compound & symmetry & case & experiment & method & remark & result \\
\hline
MgZnS$_2$ & Pna2$_1$ & - & - & DFT-LDA & - & ΔE$_f$ -1.20 eV per atom \\
Pd$_2$CuAg & P4/mmm & - & - & r2SCAN meta-GGA & - & bulk modulus B$_0$ 154 GPa \\
Sc$_4$Mg$_5$Ag & P4/mmm & - & - & r2SCAN meta-GGA & - & bare plasma frequency ω$_{pl}$ 2.51 eV; rms band velocity at the Fermi level 2.46 ×10⁵ m/s; ρ$_{0λ}$ product 23.0 ×10⁻¹⁶ Ω m²; lowest free-carrier plasma energy 1.92 eV; max. plasma freq. 2.75 eV; resistivity scaling figure of merit ρλ for the best axis 19.2 ×10⁻¹⁶ Ω m² \\
(111)-oriented C15 CaPd$_2$ surface & - & top layer Pd, then Ca & - & r2SCAN meta-GGA & - & work function Φ 3.20 eV \\
Fe2Ni3Cu & P4/mmm & - & - & DFT-LDA & - & net spin moment 1.07 μ_B/atom \\
CaLa2GaO & P4/mmm & - & - & r2SCAN meta-GGA & - & absorptive part of the interband relative permittivity at 3 eV 8.0; absorptive part of the interband relative permittivity at 5 eV 7.7 \\
ScZr2Al & I-4m2 & - & - & PET-OMAD-S (machine-learned potential) & - & lowest zone-centre optic mode frequency (negative when imaginary) 134.6 cm⁻¹ \\
CdGaAsS & R3m & - & - & r2SCAN with spin–orbit coupling & The undoped crystal's own electrons and holes change the coefficient by 10 μV/K or more up to 10¹⁸ per cm³ at 900 K, and the second set's often at heavier doping and lower temperature too. Those values hang on the gap, and on giving electrons and holes the same relaxation time. r2SCAN usually makes a gap too narrow. HSE06 gives these bands a gap of 1.30 eV & intrinsic σ/τ at 600 K 0.00037 ×10¹⁸ per Ω m s; intrinsic σ/τ at 900 K 0.014 ×10¹⁸ per Ω m s \\
VCoRu2 & P4/mmm & - & - & r2SCAN meta-GGA & - & Néel temperature 167 K; magnetic transition temperature from mean-field theory (MFT) 246 K; energy width of the spin-wave spectrum 275 meV; spin-wave velocity along the fastest direction 42 km s⁻¹ \\
FeCo$_4$Ga & C2/m & - & - & r2SCAN meta-GGA & - & ΔE$_f$ -0.11 eV per atom \\
Gd(IO$_3$)$_3$ & P2$_1$/c & - & - & r2SCAN meta-GGA & - & stiffness coefficient c$_{44}$ 18.9 GPa; stiffness coefficient c$_{55}$ 16.2 GPa; stiffness coefficient c$_{66}$ 20.6 GPa; stiffness coefficient c$_{15}$ 1.7 GPa; stiffness coefficient c$_{25}$ -8.3 GPa; stiffness coefficient c$_{35}$ -4.7 GPa \\
tetragonal TiAl(001) on top of cubic TaC(100) & - & - & - & r2SCAN+rVV10 & - & W$_{sep}$ 4.12 J/m2; shortest interatomic distance across the interface 2.12 Å; contact potential difference V$_{CPD}$ 1.01 eV \\
AgTeF6 & P-31c & - & - & r2SCAN meta-GGA & metallic, and in good metals electrons carry most of the heat & bulk modulus divided by modulus of rigidity 0.84; speed of sound (longitudinal) 2.00 km s⁻¹; transverse elastic wave velocity v$_t$ 1.36 km s⁻¹; average sound velocity 1.48 km s⁻¹; θ$_{Debye}$ 168 K; minimum phonon thermal conductivity 0.38 W/(m·K) \\
K$_4$BaP$_2$S$_8$ & Ibam & - & - & r2SCAN+rVV10 & - & ΔE$_f$ -1.30 eV per atom \\
Eu$_2$Mo$_2$O$_7$ & Fd$\bar{3}$m & - & - & r2SCAN meta-GGA & - & bulk modulus B$_0$ 171 GPa \\
TiV2Mn3 & P4/mmm & - & - & r2SCAN meta-GGA & - & d ln M/d ln V 3.24; inverse volume compressibility 55.4 GPa \\
MnPt2Se6 & - & As substituting for Se (next to 1 Mn and 2 Pt) in a sheet, 1 in 18 & - & r2SCAN+rVV10 & doubtful: the moment doesn't fit the electron count, so bands are partly filled on this k-mesh & total spin magnetic moment of the cell 8.5 μB; max. atomic spin moment m$_s$ 3.407 μB \\
szmikite (MnSO$_4$·H$_2$O) & - & - & - & r2SCAN+U & - & stiffness coefficient c$_{11}$ 126 GPa; stiffness coefficient c$_{12}$ 58.8 GPa; stiffness coefficient c$_{13}$ 34.3 GPa; stiffness coefficient c$_{22}$ 62.4 GPa; stiffness coefficient c$_{23}$ 24.5 GPa; stiffness coefficient c$_{33}$ 60.0 GPa \\
Al$_2$CS & P$\bar{4}$m2 & at 600 K & - & r2SCAN meta-GGA & - & κ$_L$,a 45 W/(m·K); κ$_{lat}$ (b axis) 45 W/(m·K); phonon thermal conductivity parallel to c 29 W/(m·K) \\
K$_2$MoO$_2$S$_2$ & C2/c & at 300 K & - & r2SCAN+rVV10 & - & median MFP of heat-carrying phonons 8.1 nm; median v$_g$ (heat carriers) 1.9 km s⁻¹; median lifetime of heat-carrying phonons 4.0 ps \\
CdZnTe$_2$ & P3m1 & - & - & r2SCAN+rVV10 and r2SCAN & - & Frohlich constant for electrons 0.283; stabilisation energy of the electron polaron 6.4 meV; electron-polaron mass m$_{pol}$ 0.11 m_e; Fröhlich α (holes) 0.657; hole polaron binding energy 15 meV; effective mass of the hole polaron 0.82 m_e \\
Pb$_2$CdO$_2$I$_2$ & - & freestanding sheet & - & r2SCAN+rVV10 & - & EA 2.93 eV \\
NiV$_2$Te$_2$O$_{10}$ & P$\bar{1}$ & - & - & HSE06 hybrid DFT & - & high-frequency relative permittivity 5.26; refractive index (RI) 2.29; optical birefringence 0.282; reflectance R (hν < E$_g$) 0.154; high-frequency polarizability α$_∞$ 25.0 Å³ per formula unit \\
ScAlB$_2$O$_6$ & C2/c & - & - & r2SCAN meta-GGA & - & V/N 8.1 Å³/atom \\
tungstenite (WS$_2$) & P6$_3$/mmc & W-on-S antisite defect, in the growth that favours it most & - & r2SCAN+rVV10 with HSE06 band edges & - & defect formation energy of the +2 charge state for E$_F$ at the valence band edge 4.77 eV; defect formation energy of the +1 charge state for E$_F$ at the valence band edge 4.33 eV; defect formation energy of the 0 charge state for E$_F$ at the valence band edge 5.05 eV; defect formation energy of the -1 charge state for E$_F$ at the valence band edge 6.16 eV \\
Fe(SeO$_4$)F & C2/c & - & - & r2SCAN+U & - & minimum selenium–oxygen bond distance d$_{min}$ 1.64 Å; minimum iron–fluorine bond distance d$_{min}$ 1.95 Å \\
CaPdAs & P$\bar{6}$m2 & - & - & r2SCAN meta-GGA & - & ΔE$_f$ -1.06 eV per atom \\
monoclinic AlBiO$_{8}$P$_{2}$ & C2/m & - & - & r2SCAN shifted to the HSE06 gap & - & long-wavelength limit of the optical refractive index n$_∞$ 1.82; high-frequency relative permittivity 3.31; n at 589 nm 1.85; zero-frequency electronic birefringence Δn(0) 0.066; optical anisotropy Δn (589 nm) 0.068; Abbe number V$_d$ 43 \\
RbAgCu$_2$Br$_4$ & I222 & - & - & HSE06 hybrid DFT & - & calculated band gap E$_g$ 3.10 eV \\
Si$_2$SeS$_3$ & Cm & H at an interstitial site & - & HSE06 hybrid DFT & - & charge-state transition level (-/+) referenced to the VBM 2.06 eV; charge-state transition level (-/+) under the CBM 1.43 eV \\
rhombohedral BaCl$_{6}$HgK$_{2}$ & R3 & - & - & r2SCAN+rVV10 shifted to the HSE06 gap & - & energy at which direct absorption first reaches 1 per micrometre 4.58 eV; calculated excess of the optical onset over the energy gap 0.23 eV; energy at which direct absorption first reaches 10 per micrometre 4.76 eV; α$_{dir}$(589 nm) 0.00 per μm; η$_{max}$ of an ideal 0.5 μm thick solar cell (direct transitions only) 0.0 % \\
β-Mg3As2 & P-3m1 & - & Mg3As2 (phase not stated): formation enthalpy -88.8 kcal/mol (298 K) & HSE06 hybrid DFT & - & ΔE$_f$ -0.74 eV per atom \\